DFT results

- Ag2CuSnSe3S (Cm): r2SCAN+rVV10 average QTAIM atomic volume of Ag 22.3 Å^3, average QTAIM atomic volume of Cu 14.5 Å^3, average QTAIM atomic volume of Sn 21.0 Å^3, average QTAIM atomic volume of Se 29.2 Å^3, average QTAIM atomic volume of S 25.2 Å^3
- iron thioaluminate (I-4): r2SCAN average QTAIM atomic volume of Fe 13.5 Å^3, average QTAIM atomic volume of Al 5.2 Å^3, average QTAIM atomic volume of S 31.0 Å^3